Computed values

## Y12Co5In [Immm]
r2SCAN meta-GGA results
elastic tensor component C11: 92.2 GPa
elastic tensor component C12: 30.6 GPa
elastic tensor component C13: 32.9 GPa
elastic tensor component C22: 91.9 GPa
elastic tensor component C23: 45.1 GPa
elastic tensor component C33: 96.8 GPa

## Y₂CrNiSi₂C [No. 8]
r2SCAN meta-GGA results
elastic tensor component C46: 3.5 GPa

## InGa₅ [No. 65]
r2SCAN meta-GGA results
elastic tensor component C44: 15.7 GPa
elastic tensor component C55: 1.7 GPa
elastic tensor component C66: -0.5 GPa

## Sc₂TeSe [No. 187]
r2SCAN meta-GGA results
elastic tensor component C11: 113 GPa
elastic tensor component C12: 34.6 GPa
elastic tensor component C13: 65.1 GPa
elastic tensor component C33: 137 GPa
elastic tensor component C44: 67.2 GPa

## BiMgO₃ [No. 14]
r2SCAN meta-GGA results
elastic tensor component C44: 57.0 GPa
elastic tensor component C55: 66.4 GPa
elastic tensor component C66: 63.2 GPa
elastic tensor component C15: -17.4 GPa
elastic tensor component C25: -12.8 GPa
elastic tensor component C35: 17.4 GPa

## Sc₆Zn₅In [No. 71]
r2SCAN meta-GGA results
elastic tensor component C11: 165 GPa
elastic tensor component C12: 62.4 GPa
elastic tensor component C13: 15.0 GPa
elastic tensor component C22: 117 GPa
elastic tensor component C23: 62.6 GPa
elastic tensor component C33: 162 GPa

## HfPdIn₂ [No. 123]
r2SCAN meta-GGA results
elastic tensor component C11: 172 GPa
elastic tensor component C12: 86.0 GPa
elastic tensor component C13: 102 GPa
elastic tensor component C33: 149 GPa
elastic tensor component C44: 75.6 GPa
elastic tensor component C66: 55.6 GPa

## Tl₄CdV₅O₁₅Cl [No. 75]
r2SCAN meta-GGA results
elastic tensor component C16: 1.8 GPa

## ScTaNi₂Sn₂ [No. 160]
r2SCAN meta-GGA results
elastic tensor component C11: 242 GPa
elastic tensor component C12: 80.8 GPa
elastic tensor component C13: 79.7 GPa
elastic tensor component C33: 227 GPa
elastic tensor component C44: 84.8 GPa
elastic tensor component C14: 5.4 GPa

## Sc3O [R-3c]
r2SCAN meta-GGA results
elastic tensor component C11: 139 GPa
elastic tensor component C12: 78.9 GPa
elastic tensor component C13: 56.4 GPa
elastic tensor component C33: 175 GPa
elastic tensor component C44: 54.3 GPa
elastic tensor component C14: -7.4 GPa

## tetragonal GdNbO₄
r2SCAN meta-GGA results
remark: elastically unstable
elastic tensor component C16: 51.1 GPa

## YRu₂Ge₂B [No. 123]
r2SCAN meta-GGA results
elastic tensor component C11: 366 GPa
elastic tensor component C12: 110 GPa
elastic tensor component C13: 77.9 GPa
elastic tensor component C33: 294 GPa
elastic tensor component C44: 46.0 GPa
elastic tensor component C66: 117 GPa

## TiV [No. 6]
r2SCAN meta-GGA results
elastic tensor component C11: 179 GPa
elastic tensor component C12: 76.3 GPa
elastic tensor component C13: 86.2 GPa
elastic tensor component C22: 178 GPa
elastic tensor component C23: 74.0 GPa
elastic tensor component C33: 165 GPa

## Fe₂Co₃Al [No. 65]
r2SCAN meta-GGA results
elastic tensor component C11: 390 GPa
elastic tensor component C12: 77.3 GPa
elastic tensor component C13: 148 GPa
elastic tensor component C22: 383 GPa
elastic tensor component C23: 150 GPa
elastic tensor component C33: 321 GPa

## Ca3ZnO4 [Pmn21]
r2SCAN meta-GGA results
elastic tensor component C44: 57.0 GPa
elastic tensor component C55: 57.7 GPa
elastic tensor component C66: 11.4 GPa

## Mg14InSn [P4/mmm]
r2SCAN meta-GGA results
elastic tensor component C11: 79.1 GPa
elastic tensor component C12: 20.9 GPa
elastic tensor component C13: 28.2 GPa
elastic tensor component C33: 70.4 GPa
elastic tensor component C44: 25.1 GPa
elastic tensor component C66: 19.0 GPa

## SrPd₂GeP [No. 107]
r2SCAN meta-GGA results
elastic tensor component C11: 168 GPa
elastic tensor component C12: 46.1 GPa
elastic tensor component C13: 77.5 GPa
elastic tensor component C33: 155 GPa
elastic tensor component C44: 54.8 GPa
elastic tensor component C66: 28.4 GPa

## Ni2InSeS2 [Cc]
r2SCAN meta-GGA results
elastic tensor component C46: -11.2 GPa

## Nb₂NiSe₄S₂ [No. 12]
r2SCAN+rVV10 results
elastic tensor component C44: 24.3 GPa
elastic tensor component C55: 8.5 GPa
elastic tensor component C66: 8.2 GPa
elastic tensor component C15: 4.5 GPa
elastic tensor component C25: -0.1 GPa
elastic tensor component C35: 6.1 GPa

## Ir₄CuB₃ [No. 47]
r2SCAN meta-GGA results
elastic tensor component C44: 69.2 GPa
elastic tensor component C55: 82.6 GPa
elastic tensor component C66: 108 GPa

## FeIr₃Al₄ [No. 123]
r2SCAN meta-GGA results
elastic tensor component C11: 432 GPa
elastic tensor component C12: 138 GPa
elastic tensor component C13: 147 GPa
elastic tensor component C33: 428 GPa
elastic tensor component C44: 148 GPa
elastic tensor component C66: 149 GPa

## SrSnO3 [P21/c]
r2SCAN meta-GGA results
elastic tensor component C46: 10.6 GPa

## Ba₃MnGe₂O₈ [No. 164]
r2SCAN+U results
elastic tensor component C11: 150 GPa
elastic tensor component C12: 64.1 GPa
elastic tensor component C13: 44.5 GPa
elastic tensor component C33: 229 GPa
elastic tensor component C44: 37.0 GPa
elastic tensor component C14: 2.3 GPa

## Cr₂NiB₂ [No. 71]
r2SCAN meta-GGA results
elastic tensor component C44: 148 GPa
elastic tensor component C55: 223 GPa
elastic tensor component C66: 227 GPa

## Pr₂CoTiO₆ [No. 14]
r2SCAN+U results
elastic tensor component C46: 1.5 GPa

## Ta₆GaSb [No. 200]
r2SCAN meta-GGA results
elastic tensor component C11: 314 GPa
elastic tensor component C12: 136 GPa
elastic tensor component C44: 38.3 GPa

## Ta₄Nb₃W [No. 123]
r2SCAN meta-GGA results
elastic tensor component C11: 287 GPa
elastic tensor component C12: 166 GPa
elastic tensor component C13: 158 GPa
elastic tensor component C33: 283 GPa
elastic tensor component C44: 50.2 GPa
elastic tensor component C66: 40.2 GPa

## Y2Ni2Ga [Immm]
r2SCAN meta-GGA results
elastic tensor component C44: 20.4 GPa
elastic tensor component C55: 34.8 GPa
elastic tensor component C66: 58.1 GPa

## CaAgF₃ [No. 65]
r2SCAN meta-GGA results
remark: elastically unstable
elastic tensor component C44: -4.8 GPa
elastic tensor component C55: 8.0 GPa
elastic tensor component C66: 13.9 GPa

## IrPd₃Ge₄ [No. 6]
r2SCAN meta-GGA results
elastic tensor component C11: 233 GPa
elastic tensor component C12: 130 GPa
elastic tensor component C13: 105 GPa
elastic tensor component C22: 186 GPa
elastic tensor component C23: 124 GPa
elastic tensor component C33: 225 GPa

## TiGe₂O₆ [No. 15]
r2SCAN meta-GGA results
elastic tensor component C11: 165 GPa
elastic tensor component C12: 64.8 GPa
elastic tensor component C13: 61.7 GPa
elastic tensor component C22: 156 GPa
elastic tensor component C23: 59.1 GPa
elastic tensor component C33: 168 GPa

## SrMg₄Cu [No. 51]
r2SCAN meta-GGA results
elastic tensor component C11: 55.5 GPa
elastic tensor component C12: 30.2 GPa
elastic tensor component C13: 22.0 GPa
elastic tensor component C22: 56.1 GPa
elastic tensor component C23: 26.0 GPa
elastic tensor component C33: 53.3 GPa